Within DFT-r2SCAN, yttrium nickel borocarbide (YNi2B2C) (space group I4/mmm, tetragonal) is found to have a cell volume (12 atoms) of 128.9 Å³.
Within GFN1-xTB (tight binding), NbWMo2S8 (niobium tungsten molybdenum sulfide) (space group P3m1, trigonal) is found to have a cell volume of 205.8 Å³ and a number of formula units Z of 1.
Within MACE-MPA-0+D3(BJ) (machine-learned potential), brucite MgH2O2 (space group P-3m1, trigonal) is found to have a cell volume of 39.97 Å³ and a number of atoms in the cell of 5.
SiSn (space group P63mc, hexagonal) was studied in WC, where its cell volume (8 atoms) equals 219.1 Å³ and its volume per atom equals 27.39 Å³.
intermetallic VFeBi (space group F-43m, cubic) was studied in rSCAN, where its cell volume equals 204.8 Å³ and its number of formula units Z equals 4.
intermetallic PtAuAg2 (space group R3m, rhombohedral) was studied in EAM (force field), where its cell volume (hexagonal axes, Z = 3) equals 195.2 Å³.
intermetallic AcAg2 (space group P6/mmm, hexagonal) was studied in DFT-r2SCAN, where its cell volume (Z = 1) equals 81.39 Å³ and its volume per atom equals 27.13 Å³.
Within r²SCAN+SOC, intermetallic LaAg3Al2 (space group P6/mmm, hexagonal) is found to have a cell volume of 121.3 Å³ and a number of formula units Z of 1.
tau-MnAl (space group P4/mmm) was studied in DFT-HSE06 (remark: doubtful), where its cell volume (2 atoms) equals 30.35 Å³ and its volume per atom equals 15.17 Å³.
Within BEEF-vdW, Y2Ni2O7 (space group Fd-3m) is found to have a cell volume of 988.5 Å³, a number of atoms in the cell of 88 and a volume per atom of 11.23 Å³.
Within HISS+SOC, intermetallic MgZr2Ti (space group P4/mmm, tetragonal) is found to have a cell volume (4 atoms) of 87.25 Å³.
Within SCAN, TiSi2C3 (space group P3m1, trigonal) is found to have a cell volume of 134.4 Å³, a number of atoms in the cell of 12 and a volume per atom of 11.20 Å³.
intermetallic YCoAl2 (space group Cmcm, orthorhombic) was studied in DFT-r2SCAN, where its cell volume (16 atoms) equals 282.4 Å³ and its volume per atom equals 17.65 Å³.
Ga2In2PAsSb2 (space group Amm2, orthorhombic) was studied in MS1, where its cell volume equals 449.1 Å³, its number of atoms in the cell equals 16 and its volume per atom equals 28.07 Å³.
Within LDA+U, SrPbTi2O6 (strontium lead titanium oxide) (space group P4/mmm, tetragonal) is found to have a cell volume (Z = 1) of 117.7 Å³.
Within DFT-r2SCAN, intermetallic LaRu (space group Pnma, orthorhombic) is found to have a cell volume (8 atoms) of 205.1 Å³.
Within r²SCAN+rVV10, MoSbS4 (space group P-1, triclinic) is found to have a cell volume of 1524 Å³, a number of formula units Z of 12 and a volume per atom of 21.16 Å³.
Within DFT-r2SCAN, intermetallic Mn3Sn2 (space group Pnma, orthorhombic) is found to have a cell volume (Z = 4) of 371.4 Å³.
Within SevenNet-l3i5 (machine-learned potential), Zr4CrN5 (zirconium chromium nitride) (space group I4/m, tetragonal) is found to have a cell volume (Z = 2) of 234.4 Å³.
Within DFT-r2SCAN, CuSc3O6 (copper scandium oxide) (space group Ia-3, cubic) is found to have a cell volume (80 atoms) of 913.6 Å³.
PbSi2O5 (space group Pmn21) was studied in DFT-r2SCAN, where its cell volume (16 atoms) equals 234.2 Å³ and its volume per atom equals 14.64 Å³.
Within PET-OMAD-S (machine-learned potential), cadmium nitride (Cd3N2) (space group P-3m1, trigonal) is found to have a cell volume (5 atoms) of 74.33 Å³.
Within DFT-PBEsol, SnCd2S2Te (space group P3m1, trigonal) is found to have a cell volume (6 atoms) of 139.4 Å³.
Within r²SCAN+rVV10, cadmium telluride (CdTe) (space group Pnnm, orthorhombic) is found to have a cell volume of 271.7 Å³, a number of formula units Z of 4 and a volume per atom of 33.96 Å³.
AlB7N8 (space group Imm2) was studied in PET-OMat-S+D3(BJ) (machine-learned potential), where its cell volume (Z = 2) equals 298.1 Å³ and its volume per atom equals 9.315 Å³.
Sn3Zr2S4Se6 (space group P3m1, trigonal) was studied in r²SCAN+D3(BJ), where its cell volume equals 370.9 Å³, its number of formula units Z equals 1 and its volume per atom equals 24.73 Å³.
GePbCSn (space group Pmm2, orthorhombic) was studied in AM05, where its cell volume (Z = 1) equals 93.99 Å³.
Pt2TiO6 (platinum titanium oxide) (space group P21212, orthorhombic) was studied in r²SCAN+U, where its cell volume (18 atoms) equals 192.6 Å³ and its volume per atom equals 10.70 Å³.
Within DFT-r2SCAN, In2PSb (space group Pmn21, orthorhombic) is found to have a cell volume (8 atoms) of 241.3 Å³.
Within MACE-MPA-0 (machine-learned potential), Ti4NO (space group P2/m, monoclinic) is found to have a cell volume of 73.59 Å³, a number of atoms in the cell of 6 and a volume per atom of 12.26 Å³.
Within revTPSS, ReIrAl3 (space group I41/amd) is found to have a cell volume of 553.2 Å³ and a number of formula units Z of 8.
intermetallic ReIr3 (space group P63/mmc, hexagonal) was studied in DFT-r2SCAN, where its cell volume (8 atoms) equals 114.0 Å³.